First-principles data

orthorhombic Mo$_{4}$Nb$_{3}$Ta (Pmmm), +1.6% [010] uniaxial strain | DFT (PBEsol) | lowest Γ-point phonon frequency excluding acoustic modes (imaginary reported as negative): 97.69 cm⁻¹
cubic Zn$_{4}$TiZr (F$\bar{4}$3m) | DFT (PBEsol) | lowest Γ-point phonon frequency excluding acoustic modes (imaginary reported as negative): 104.0 cm⁻¹
BaGa3Si (I4mm) | PET-MAD-S 1.6 (machine-learned potential) | lowest Γ-point phonon frequency excluding acoustic modes (imaginary reported as negative): 90.98 cm⁻¹
trigonal Sn$_{3}$Ti$_{2}$S$_{10}$ (P$\bar{3}$m1), at the lattice parameters of Hf$_{2}$Sn$_{3}$S$_{10}$ | rVV10 | lowest Γ-point phonon frequency excluding acoustic modes (imaginary reported as negative): -109.3 cm⁻¹
orthorhombic Cd$_{2}$MgSe$_{3}$ (Cmc2$_{1}$), biaxially strained by -1% in the (001) plane | PET-OMAD-S (machine-learned potential) | lowest Γ-point phonon frequency excluding acoustic modes (imaginary reported as negative): 32.41 cm⁻¹
cubic AlZnRh$_{2}$ (Fm$\bar{3}$m), +2% [001] uniaxial strain | DFT-LDA | lowest Γ-point phonon frequency excluding acoustic modes (imaginary reported as negative): 189.9 cm⁻¹
trigonal PtSrTeO$_{6}$ (P312), biaxially strained by -4.5% in the (0001) plane | DFT (PBEsol) | lowest Γ-point phonon frequency excluding acoustic modes (imaginary reported as negative): 122.3 cm⁻¹ | orientationally averaged electronic relative permittivity ε$_{r}$,∞: 4.254 | static refractive index n(0) averaged over directions: 2.063 | Δn (n$_{e}$ − n$_{o}$): -0.339
Ru2Al3 (P-3m1) | optPBE-vdW | lowest Γ-point phonon frequency excluding acoustic modes (imaginary reported as negative): 146.3 cm⁻¹
triclinic SnIn$_{5}$Sb$_{3}$Te (P1), -3.6% [010] uniaxial strain | PET-OMat-S (machine-learned potential) | lowest Γ-point phonon frequency excluding acoustic modes (imaginary reported as negative): 42.08 cm⁻¹
α-N (Pa-3), at 1.5 GPa | r2SCAN+D3(BJ) (remark: doubtful: the result may have an error that comes from the set-up or the analysis) | lowest Γ-point phonon frequency excluding acoustic modes (imaginary reported as negative): 38.01 cm⁻¹
orthorhombic PdPtAgHf (Pmmm) | DFT (PBEsol) | lowest Γ-point phonon frequency excluding acoustic modes (imaginary reported as negative): 82.01 cm⁻¹
Ga5N3P2 (R-3m) | r2SCAN meta-GGA | lowest Γ-point phonon frequency excluding acoustic modes (imaginary reported as negative): -42.16 cm⁻¹
rhombohedral Be$_{5}$STe$_{4}$ (R3m), biaxially strained by -1% in the (10$\bar{1}$0) plane | r2SCAN meta-GGA | lowest Γ-point phonon frequency excluding acoustic modes (imaginary reported as negative): 50.30 cm⁻¹
cubic Cu$_{3}$PTe$_{4}$ (P$\bar{4}$3m) | r2SCAN meta-GGA | lowest Γ-point phonon frequency excluding acoustic modes (imaginary reported as negative): 53.69 cm⁻¹
tetragonal SnHgCuAgSe$_{4}$ (I$\bar{4}$) | DFT (PBEsol) | lowest Γ-point phonon frequency excluding acoustic modes (imaginary reported as negative): 26.80 cm⁻¹ | average κ$_{L}$ at 300 K: 1.246 W/m-K | c-axis lattice thermal conductivity at 300 K: 1.100 W/m-K | average lattice thermal conductivity of the isotopically pure crystal at 300 K: 1.249 W/m-K
Al2PAs (P3m1), -1.5% uniaxial strain along [0001] | DFT (PBEsol) | lowest Γ-point phonon frequency excluding acoustic modes (imaginary reported as negative): 79.50 cm⁻¹ | orientationally averaged electronic relative permittivity ε$_{r}$,∞: 8.900 | static refractive index n(0) averaged over directions: 2.983